Cd3SnS3Te in R3m by LC-ωPBE -> computed band gap Eg 6.34 eV